According to DFT-PBEsol, GaAl3As2Sb2 (P3m1) has a volume of the conventional unit cell of 207.1 Å³ and a number of atoms in the cell of 8.

According to DFT-r2SCAN, tetragonal Cs2PoBrCl5 (I4mm) has a volume of the conventional unit cell of 621.6 Å³ and a number of atoms in the cell of 18.

According to DFT-HSE06, Cd$_{3}$Se$_{2}$S (No. 9) has a volume of the conventional unit cell (24 atoms) of 666.5 Å³ and a volume per atom of 27.77 Å³.

At the DFT-PBEsol level, Zn$_{5}$CdS$_{4}$Se$_{2}$ (No. 156) shows a volume of the conventional unit cell of 252.7 Å³ and a number of formula units Z of 1.

According to DFT-r2SCAN, WTa$_{3}$Se$_{8}$ (No. 65) has a volume of the conventional unit cell (Z = 2) of 549.8 Å³.

At the DFT-HSE06 level, Mo$_{3}$Ru$_{3}$N$_{4}$ (No. 99) (remark: doubtful) shows a volume of the conventional unit cell (Z = 1) of 112.0 Å³.

According to r²SCAN+U, Cs2KMnF6 (I4/mmm) has a volume of the conventional unit cell of 369.6 Å³ and a number of atoms in the cell of 20.

At the DFT-HSE06 level, Sr2Au3Si (Pmm2) shows a volume of the conventional unit cell of 150.8 Å³ and a number of formula units Z of 1.

At the DFT-PBE level, YBC (No. 63) shows a volume of the conventional unit cell (12 atoms) of 155.3 Å³ and a volume per atom of 12.94 Å³.

At the DFT-r2SCAN level, CuAg$_{3}$ (No. 139) shows a volume of the conventional unit cell of 127.1 Å³ and a number of atoms in the cell of 8.

At the MACE-MPA-0 (machine-learned potential) level, ZrHf$_{2}$S$_{6}$ (No. 71) shows a volume of the conventional unit cell of 365.1 Å³ and a number of formula units Z of 2.

At the optB86b-vdW level, V$_{2}$TiC$_{2}$ (No. 71) shows a volume of the conventional unit cell (10 atoms) of 110.3 Å³ and a volume per atom of 11.03 Å³.

According to PET-OMat-S (machine-learned potential), CrTiTaN3 (P-3m1) has a volume of the conventional unit cell of 116.5 Å³ and a number of atoms in the cell of 12.

At the DFT-HSE06 level, TiAgLi$_{4}$Si$_{2}$O$_{9}$ (No. 99) shows a volume of the conventional unit cell (Z = 1) of 186.1 Å³ and a volume per atom of 10.95 Å³.

At the DFT-r2SCAN level, FeCoAs (No. 129) shows a volume of the conventional unit cell (6 atoms) of 75.48 Å³.

At the r²SCAN+rVV10 level, Al$_{2}$HgTe$_{4}$ (No. 121) shows a volume of the conventional unit cell of 445.9 Å³ and a number of atoms in the cell of 14.

At the DFT-r2SCAN level, GaAlAsBi (No. 156) shows a volume of the conventional unit cell (Z = 2) of 218.2 Å³ and a volume per atom of 27.27 Å³.

At the PET-MAD-S 1.6+D3(BJ) (machine-learned potential) level, ZrSn5N8 (R-3m) shows a volume of the conventional unit cell (hexagonal axes, 42 atoms) of 551.4 Å³.

At the rev-vdW-DF2 level, YRhAuAg (Pmmm) shows a volume of the conventional unit cell (4 atoms) of 72.25 Å³.

According to PET-OMat-S (machine-learned potential), ErTa (P-6m2) has a volume of the conventional unit cell of 45.29 Å³ and a number of formula units Z of 1.

According to DFT-r2SCAN, SnIrMg (No. 216) has a volume of the conventional unit cell of 242.5 Å³ and a number of atoms in the cell of 12.

According to DFT-PBEsol, HgCa$_{3}$F$_{8}$ (No. 221) has a volume of the conventional unit cell of 162.5 Å³ and a number of atoms in the cell of 12.

At the DFT-PBEsol level, NbRuPtCu (P4mm) shows a volume of the conventional unit cell (Z = 1) of 57.68 Å³ and a volume per atom of 14.42 Å³.

According to DFT-PBEsol, TmCsO$_{2}$ (No. 166) has a volume of the conventional unit cell (hexagonal axes, 12 atoms) of 211.6 Å³ and a volume per atom of 17.63 Å³.